DFT results

Within GGA-PBEsol, Hg$_{2}$SeTe (P3m1, no. 156) is found to have a cell volume of 127.2 Å³, a number of formula units Z of 1 and a volume per atom of 31.80 Å³.
KFeO2 (P6322) was studied in r2SCAN+U, where its cell volume (Z = 4) equals 304.0 Å³ and its volume per atom equals 19.00 Å³.